| crystal | space group | system | theory | remark | result |
|---|---|---|---|---|---|
| Ba₂SeS | #166 | S vacancy (VS) | r²SCAN+rVV10 with HSE06 band edges | further charges may be stable | emission FWHM at room temperature for hole capture in charge state +1 0.41 eV |
| SnSiSe₃ | #14 | Sn on the Se site (SnSe), at (0.51, 0.72, 0.81) on a 4e lattice site | r²SCAN+rVV10 with HSE06 band edges | - | emission linewidth at room temperature for electron capture by the 0 charge state 0.32 eV |